First-principles data

r²SCAN+U gives Co1 Ga1 O5 Sr2 (space group Cmc2₁) a mean spins with what they induce (Co) of 4 μB.

DFT (r2SCAN) gives Co1 Si1 Sm1 (space group P4/nmm) (remark: The state that began with all its spins parallel has moments of quite other sizes, and lies 13 meV per spin above this order in r2SCAN, which is far less than in the model. So its spins don't follow the model, and none of these values can be relied on) a mean spins with what they induce (Co) of 0.58 μB.

DFT (r2SCAN) predicts that C2 Cr2 La1 (space group Fddd) (remark: With all its spins parallel, the crystal lies 33 meV per spin above this order in r2SCAN, which is far more than in the model. So its spins don't follow the model, and none of these values can be relied on) has a mean spins with what they induce (Cr) of 1.94 μB.

r²SCAN+U predicts that AcFePoO6 (space group P-31c) has a mean spins with what they induce (Fe) of 5 μB.

r²SCAN+rVV10 gives Br6 K2 Os1 (space group C2/m) a mean spins with what they induce (Os) of 2 μB.

DFT (r2SCAN) gives Se6 Te1 Ti3 (space group P3̄m1) a mean spins with what they induce (Te) of 0.32 μB.

r²SCAN+rVV10 predicts that RbCrP2Se5S2 (space group C2) has a mean spins with what they induce (Cr) of 3 μB.

DFT (r2SCAN) gives Ca2 Fe1 N2 (space group C2/m) a mean spins with what they induce (Fe) of 3.21 μB.

DFT (r2SCAN) gives Zr5MnRu4 (space group P4/mmm) a mean spins with what they induce (Mn) of 2.26 μB.

DFT (r2SCAN) gives Al1 Ti2 V1 (space group Cmcm) a mean spins with what they induce (V) of 1.88 μB.

r²SCAN+U predicts that Co1 Mg1 Mn3 O8 (space group R3̄m) has a mean spins with what they induce (Co) of 3 μB and a mean spins with what they induce (Mn) of 3 μB.

r²SCAN+U predicts that AgCuVO4 (space group I-4) has a mean spins with what they induce (Cu) of 1 μB.

r²SCAN+U+rVV10 predicts that Br8 Fe2 Na1 Rb1 (space group C2/m) has a mean spins with what they induce (Fe) of 5 μB.

r²SCAN+U+rVV10 predicts that Ca2 Cl8 Mn1 Sn1 (space group P2/m) has a mean spins with what they induce (Mn) of 5 μB.

r²SCAN+U gives Bi1 Eu1 F1 O2 (space group P2₁/m) a mean spins with what they induce (Eu) of 6.82 μB.

r²SCAN+U predicts that bonaccordite (Ni₂FeO₂(BO₃)) has a mean spins with what they induce (Fe) of 5 μB.

DFT (r2SCAN) predicts that C2 Ca1 Fe1 Rh1 (space group I4̄m2) has a mean spins with what they induce (Fe) of 0.95 μB.

r²SCAN+rVV10 predicts that Mn1 O8 Tc2 (space group C2/m) has a mean spins with what they induce (Mn) of 5 μB.

r²SCAN+rVV10 predicts that Gd1 K1 Se4 Si1 (space group P2₁) has a mean spins with what they induce (Gd) of 7 μB.

DFT (r2SCAN) predicts that NiFeCrO₄ spinel (space group P4₁22) has a mean spins with what they induce (Ni) of 1.83 μB, a mean spins with what they induce (Fe) of 4.6 μB and a mean spins with what they induce (Cr) of 2.77 μB.

r²SCAN+rVV10 predicts that C₁₀H₈MnN₆O₄S₂ (space group P1̄) has a mean spins with what they induce (Mn) of 5 μB.

DFT (r2SCAN) predicts that K3PbIrO6 (space group R-3c) has a mean spins with what they induce (Ir) of 1.88 μB.

r²SCAN+U gives Ca1 Cr1 F5 (space group C2/c) a mean spins with what they induce (Cr) of 3 μB.

DFT (r2SCAN) predicts that Fe1 La1 O6 W1 (space group Pc) has a mean spins with what they induce (Fe) of 4.94 μB.

r²SCAN+U gives NiHfAsO6 (space group P42nm) a mean spins with what they induce (Ni) of 1 μB.

DFT (r2SCAN) gives Li2ReO3 (space group R-3c) a mean spins with what they induce (Re) of 2.43 μB.

r²SCAN+rVV10 predicts that CuC₆O₄N₈H₄ (space group P1̄) has a mean spins with what they induce (Cu) of 1 μB.

r²SCAN+U predicts that Ag2 Eu1 Si2 (space group I4/mmm) has a mean spins with what they induce (Eu) of 7.02 μB.

DFT (r2SCAN) predicts that AgZn2F6 (space group C2/m) has a mean spins with what they induce (Ag) of 1 μB.

DFT (r2SCAN) gives Bi2 Co1 Sc6 (space group P6̄2m) a mean spins with what they induce (Co) of 3.24 μB.

r²SCAN+U gives Mg2 O6 V1 W1 (space group P2₁/c) a mean spins with what they induce (V) of 2 μB and a mean spins with what they induce (W) of 1 μB.

r²SCAN+U gives Cr1 O3 Sc1 (space group Pnma) a mean spins with what they induce (Cr) of 3 μB.